First-principles data

CsScGeBr₆(11-20) (P312), 10.5 Å thin film by SG4 → E_vac − E_CBM 3.36 eV
BaSr₃Ti₄O₁₂(001) (P4/mmm), TiO₂-terminated, with SrO, TiO₂, SrO, TiO₂ and SrO beneath, from the bulk band edges by HSE06 → E_vac − E_CBM 3.86 eV
ordered GaTe₀.₅Se₀.₅, neutral Te vacancy (V_{Te}) in a sheet, 32-atom simulation cell by PBEsol → E_vac − E_CBM 4.27 eV
Ca₂YSbO₆(11-20) (R-3), O-terminated, with O and O beneath, from the bulk band edges by r2SCAN → E_vac − E_CBM 1.53 eV
Tl₂Hg₃S₄(20-1) (C2/c), Tl-terminated, with S, Hg, Tl, HgS₂ and S beneath, from the bulk band edges by r2SCAN+rVV10 → E_vac − E_CBM 3.95 eV
Sr₂YAlS₅(100) (Cmc2₁), Sr₂YAlS₅-terminated, with Sr₂YAlS₅ beneath, from the bulk band edges by HSE06 → E_vac − E_CBM 2.67 eV
Hg3ZnTe4 (R3m), (11-20) surface, 9.1 Å film by HSE06 → E_vac − E_CBM 3.92 eV
GeSiC(110) (I4₁md), 4.7 Å thin film by r2SCAN+SOC → E_vac − E_CBM 3.23 eV
CdBe₄Te₅(1110) (I-4m2), Te-terminated, with CdBe₄Te₃ beneath, from the bulk band edges by r2SCAN+rVV10 → E_vac − E_CBM 3.12 eV
orthorhombic perovskite TbRhO₃(001), terminated by 2 O, with O beneath, from the bulk band edges by r2SCAN (remark: 4f levels left out) → E_vac − E_CBM 3.77 eV
ordered W₀.₅Mo₀.₅O₃ (Pm), two-dimensional structure, layer number N = 1 by LDA (remark: doubtful) → E_vac − E_CBM 7.26 eV
Cu₂MgSiSeS₃(111) (Cm), S-terminated, with Si, S and Cu beneath, from the bulk band edges by r2SCAN → E_vac − E_CBM 3.54 eV
BaHf(PO4)2 (C2/m), (101) surface, ending in O over O and 2 O, from the bulk band edges by r2SCAN → E_vac − E_CBM 2.19 eV
full-Heusler Ru₂TiSi(111), terminated by half a plane of Ti, with Ru beneath, from the bulk band edges by HSE06 → E_vac − E_CBM 2.29 eV
YCuO3 (Pbcm), (111) surface, ending in O over CuO2, from the bulk band edges by HSE06 → E_vac − E_CBM 4.72 eV
NiSeO₄ (nickel selenate) (Cmcm), (110) slab, O-terminated, with Se and 2 O beneath, from the bulk band edges by r2SCAN+U → E_vac − E_CBM 6.89 eV
Ca₃AlSb₃(001) (Pnma), Ca-terminated, with CaSb beneath, from the bulk band edges by r2SCAN+rVV10 → E_vac − E_CBM 2.12 eV
CsAuSe2S (C2/c), (001) surface, 10.6 Å film by HSE06 → E_vac − E_CBM 2.89 eV
cubic antiperovskite potassium auride oxide(110), terminated by half a plane of K, with KAuO beneath, from the bulk band edges by r2SCAN+rVV10 (remark: The ionisation energy lies outside the usual range, so it may be wrong) → E_vac − E_CBM 1.13 eV
Hg₃SeTe₂(010) (Imm2), 13.6 Å thin film by PBEsol → E_vac − E_CBM 4.72 eV
CsDyZnSe3 (Cmcm), (010) surface, ending in Cs over 2 Se, from the bulk band edges by r2SCAN+rVV10 (remark: 4f levels left out) → E_vac − E_CBM 0.54 eV
CsNiBr₃ (cesium nickel bromide) (P6₃/mmc), (11-20) slab, Br-terminated, with CsNiBr beneath, from the bulk band edges by r2SCAN+U+rVV10 → E_vac − E_CBM 3.94 eV
CsAgF₃(110) (I4/mcm), terminated by half a plane of Cs, with F beneath, from the bulk band edges by HSE06 → E_vac − E_CBM 3.96 eV
cubic lead titanate(310) (Pm-3m), terminated by half a plane of O, with PbTiO beneath, from the bulk band edges by r2SCAN → E_vac − E_CBM 3.52 eV
SrMgCoF₆(10-11) (P-31c), F-terminated, with SrF (out of SrF₂) and Co beneath, from the bulk band edges by r2SCAN+U → E_vac − E_CBM 2.05 eV
Fr₂NaFeCl₆(110) (Fm-3m), 11.0 Å thin film by PBEsol → E_vac − E_CBM 5.73 eV
Gd₃Y₁₃O₂₄(110) (C2), O-terminated, with GdO beneath, from the bulk band edges by r2SCAN → E_vac − E_CBM 0.73 eV
BaIn₂Te₂S₂(011) (Cccm), Te-terminated, with S beneath, from the bulk band edges by r2SCAN+rVV10 → E_vac − E_CBM 3.93 eV
CeB₂O₄Cl(011) (P-1), O-terminated, with BO beneath, from the bulk band edges by HSE06 → E_vac − E_CBM 2.43 eV
BaPdS₂(130) (Cmcm), S-terminated, with BaS beneath, from the bulk band edges by r2SCAN+rVV10 → E_vac − E_CBM 4.08 eV
SrCa2O3 (P-3m1), (10-12) surface, ending in SrCa2O3 over SrCa2O3, from the bulk band edges by r2SCAN → E_vac − E_CBM 0.21 eV
NaNbS₂(10-10) (P6₃/mmc), terminated by half a plane of NaNb, with S beneath, from the bulk band edges by HSE06 → E_vac − E_CBM 1.99 eV